r2SCAN+rVV10 gives La8Ir3PTe4 in R-3m an average atomic basin volume of lanthanum from Bader analysis of 22.9 Å³, an average atomic basin volume of iridium from Bader analysis of 34.0 Å³, an average atomic basin volume of phosphorus from Bader analysis of 32.3 Å³ and an average atomic basin volume of tellurium from Bader analysis of 41.8 Å³.
r2SCAN+rVV10 gives ordered Hg0.2Cd0.8Se in P3m1 an average atomic basin volume of mercury from Bader analysis of 27.0 Å³, an average atomic basin volume of cadmium from Bader analysis of 22.2 Å³ and an average atomic basin volume of selenium from Bader analysis of 33.9 Å³.
DFT (r2SCAN) gives SnNi5P in P4/mmm an average atomic basin volume of nickel from Bader analysis of 11.4 Å³, an average atomic basin volume of tin from Bader analysis of 15.1 Å³ and an average atomic basin volume of phosphorus from Bader analysis of 12.8 Å³.
DFT (r2SCAN) gives PtPd2Ge2 in Cmc21 an average atomic basin volume of palladium from Bader analysis of 16.3 Å³, an average atomic basin volume of platinum from Bader analysis of 19.7 Å³ and an average atomic basin volume of germanium from Bader analysis of 13.8 Å³.
DFT (r2SCAN) gives CaNi5Zn7 in Imm2 an average atomic basin volume of calcium from Bader analysis of 12.4 Å³, an average atomic basin volume of nickel from Bader analysis of 13.4 Å³ and an average atomic basin volume of zinc from Bader analysis of 13.7 Å³.
DFT (r2SCAN) gives CaPd6Al4 in P-6m2 an average atomic basin volume of calcium from Bader analysis of 13.4 Å³, an average atomic basin volume of palladium from Bader analysis of 22.3 Å³ and an average atomic basin volume of aluminum from Bader analysis of 7.6 Å³.
DFT (r2SCAN) predicts that TaY6O12 in R-3 has an average atomic basin volume of yttrium from Bader analysis of 12.4 Å³, an average atomic basin volume of tantalum from Bader analysis of 9.2 Å³ and an average atomic basin volume of oxygen from Bader analysis of 14.5 Å³.
DFT (r2SCAN) gives IrZr6As2 in P-62m an average atomic basin volume of zirconium from Bader analysis of 17.0 Å³, an average atomic basin volume of iridium from Bader analysis of 27.5 Å³ and an average atomic basin volume of arsenic from Bader analysis of 25.6 Å³.
DFT (r2SCAN) gives Fe2Nb2Ta3 in I4/mmm an average atomic basin volume of tantalum from Bader analysis of 16.4 Å³, an average atomic basin volume of niobium from Bader analysis of 16.5 Å³ and an average atomic basin volume of iron from Bader analysis of 14.7 Å³.
r2SCAN+rVV10 gives BiMgCaI in R-3m an average atomic basin volume of calcium from Bader analysis of 15.4 Å³, an average atomic basin volume of magnesium from Bader analysis of 7.9 Å³, an average atomic basin volume of bismuth from Bader analysis of 57.2 Å³ and an average atomic basin volume of iodine from Bader analysis of 54.9 Å³.
DFT (r2SCAN) gives Pd3Sr2Ba3 in Cm an average atomic basin volume of barium from Bader analysis of 39.8 Å³, an average atomic basin volume of strontium from Bader analysis of 34.9 Å³ and an average atomic basin volume of palladium from Bader analysis of 49.6 Å³.
r2SCAN+rVV10 gives Ba2LaSnSe5 in Cmc21 an average atomic basin volume of barium from Bader analysis of 27.9 Å³, an average atomic basin volume of lanthanum from Bader analysis of 22.6 Å³, an average atomic basin volume of tin from Bader analysis of 22.0 Å³ and an average atomic basin volume of selenium from Bader analysis of 36.3 Å³.